We ran r2SCAN+rVV10 on amorphous C81H19 at 3.125 g/cm³ (remark: a learned potential made the glass; the glass is under strong stress) and found that its vibrational entropy at 300 K is 0.344 k_B per atom and its zero-point energy is 212 meV atom⁻¹. When tetragonal CsCo2S2 (cesium cobalt sulfide) [I4/mmm] is calculated with PBEsol+DMFT, the Sommerfeld coefficient γ is 53.65 mJ/(mol K²). When trigonal Hf2TiTe6 (hafnium titanium telluride) [P-3m1] is calculated with PBEsol+DMFT, the Sommerfeld coefficient γ is 5.940 mJ/(mol K²). We ran PBEsol+DMFT on MgRuGa [I4mm] and found that its Sommerfeld coefficient γ is 3.267 mJ/(mol K²). When sulvanite Cu3NbS4 is calculated with r2SCAN meta-GGA, the Cv(50 K) is 48.8 J/(mol K), the Cv(100 K) is 106.4 J/(mol K), the Cv(200 K) is 160.8 J/(mol K), the Cv(298 K) is 179.2 J/(mol K), the Cv(600 K) is 194.4 J/(mol K) and the Cv(1000 K) is 197.6 J/(mol K). When Ag2Pd3Te8 [C2/m] is calculated with r2SCAN+rVV10, the E_hull is 70 meV atom⁻¹, the cohesion energy is 3.25 eV per atom, the N(EF) is 0.43 per eV per atom, the γ_band is 13.3 mJ/(mol K²), the density is 7.65 g/cm^3 and the E_form (SOC) is -0.187 eV per atom. We ran r2SCAN meta-GGA on orthorhombic Zr6Co2Ag intermetallic [Immm] and found that its E_hull is 80 meV atom⁻¹, its cohesion energy is 5.26 eV per atom, its N(EF) is 0.83 per eV per atom, its γ_band is 17.64 mJ/(mol K²) and its density is 7.23 g/cm^3. When hexagonal Pr7Pt3 intermetallic [P63mc] is calculated with r2SCAN meta-GGA (remark: 4f levels left out), the E_hull is 0.0 meV atom⁻¹, the N(EF) is 1.04 per eV per atom, the γ_band is 24.6 mJ/(mol K²), the density is 8.77 g/cm^3 and the E_form (SOC) is -0.782 eV per atom.